Calculated properties

formula  symmetry  functional  remark  result
Mg3BiSb  P21/m, No. 11  HSE06  -  unit cell volume 269.2 Å³; number of formula units Z 2
Y3BiTe2  C2/m, No. 12  r2SCAN  -  unit cell volume 360.9 Å³; number of formula units Z 2; volume per atom 30.07 Å³
Ta3NbC2Se4  Cm, No. 8  r2SCAN+D3(BJ)  -  unit cell volume 346.0 Å³; number of formula units Z 2; volume per atom 17.30 Å³
LaLu5IrSe2  Amm2, No. 38  r2SCAN  -  unit cell volume 433.9 Å³; number of atoms in the cell 18; volume per atom 24.10 Å³
Rb2MnF4  I4/mmm  PBEsol  -  unit cell volume 243.7 Å³; number of formula units Z 2
Tl2AlF5  P4/mmm  r2SCAN+rVV10  -  unit cell volume 141.3 Å³; number of atoms in the cell 8; volume per atom 17.66 Å³
D019 WCo3  P63/mmc  BEEF-vdW  -  unit cell volume (Z = 2) 93.17 Å³
La5Ru2Tl  I4/mcm  PBE  -  unit cell volume (32 atoms) 942.1 Å³; volume per atom 29.44 Å³
ordered MgSe0.5S0.5  I-42d, No. 122  r2SCAN  -  unit cell volume 390.6 Å³; number of atoms in the cell 16; volume per atom 24.41 Å³
Zr2Ti3VN8  Cm  GFN1-xTB (tight binding)  doubtful: it relaxed to a cell whose proportions differ from the given one's by over 8%  unit cell volume (Z = 2) 250.2 Å³
IrMoO5  Pmma  optB88-vdW  -  unit cell volume 164.0 Å³; number of formula units Z 2
LuTe  F-43m  PBE+D3(BJ)  -  unit cell volume (8 atoms) 293.3 Å³